## ScAlCO in R3̄m, no. 166
DFT-r2SCAN results
softest optical mode frequency at q = 0 (negative if unstable): 136.2 1/cm

## WHfZrO₆ in P312, no. 149
DFT-r2SCAN results
remark: doubtful: the cells may be in different spin or electronic states, so their differences needn't come from the stated change
softest optical mode frequency at q = 0 (negative if unstable): 53.14 1/cm